DFT results

trigonal NaPbCrF6 (P-31c, trigonal) by r²SCAN+U => mean Bader basin volume (Na) 7.9 Å³, mean Bader basin volume (Pb) 22.6 Å³, mean Bader basin volume (Cr) 7.5 Å³, mean Bader basin volume (F) 15.9 Å³
orthorhombic MnPd2 (Pnma, orthorhombic) by r2SCAN => elongation of the equilibrium shape 1.01, flatness of the equilibrium shape 1.01, share of the equilibrium shape on its main form of face 31 %, mean surface energy of the equilibrium shape 1.633 J/m², formation energy of a 5 nm particle -0.261 eV per atom, sphericity of the equilibrium shape 0.94
Re3Os on amorphous ZrO2 by r²SCAN with HSE06 band edges (remark: a learned potential made the glass; doubtful) => hole barrier 3.556 eV
YCuMgSe3 (P21/m) by r2SCAN => electron density of states mass 0.53 m_e, effective density of conduction states at 300 K 9.6e+18 per cm³, distance to the next conduction band 0.41 eV, hole mass 0.92 m_e, hole density of states mass 2.4 m_e, effective density of valence states at 300 K 9.6e+19 per cm³
tetragonal MgTiAuIn (P4mm, tetragonal) by r2SCAN => mean Bader charge (Mg) 1.56 e, mean Bader charge (Ti) 1.21 e, mean Bader charge (Au) -1.75 e, mean Bader charge (In) -1.01 e
trigonal Mg3In2S6 (P3m1, trigonal) by r²SCAN+rVV10 shifted to the HSE06 gap => refractive index at 589 nm (across c) 2.43, refractive index at 589 nm (along c) 2.52
orthorhombic Sc2RuB6 (Pbam, orthorhombic), Mössbauer signal from 99Ru nuclei by r2SCAN => isomer shift against Ru metal (Ru) -0.16 mm/s, quadrupole coupling (Ru) -0.19 mm/s, field gradient Vzz (Ru) -2.46 ×10²¹ V/m², field gradient's asymmetry (Ru) 0.67
tetragonal Sc2CoAl4Ge2 (I4/mmm, tetragonal) by r2SCAN => colour CIELAB (L*) 73, colour CIELAB (a*) 0.00, colour CIELAB (b*) 0.00, colour CIELAB (C*) 0.00
MgO (Fm-3m), N on O's site by HSE06 (remark: N_O(+4) may not be converged) => net spin moment (charge +4) 1 μB
monoclinic Ca3VO4 (P2/c, monoclinic) by SevenNet-l3i5 (machine-learned potential) (remark: without LO-TO splitting) => top optical phonon 507 cm⁻¹
monoclinic Sr2Ir3O8 (C2/m, monoclinic) by r²SCAN shifted to the HSE06 gap => refractive index at 589 nm (at 26° from b) 1.76, refractive index at 589 nm (at 29° from c) 2.24, refractive index at 589 nm (at 35° from a) 1.90
orthorhombic Y2Zn2Al (Cmmm, orthorhombic) by r2SCAN (remark: metallic, and in good metals electrons carry most of the heat) => bulk over shear modulus 1.78, longitudinal sound speed 4.83 km/s, transverse sound speed 2.74 km/s, mean sound speed 3.05 km/s, Debye temperature 327 K, minimum lattice thermal conductivity 0.75 W/(m K)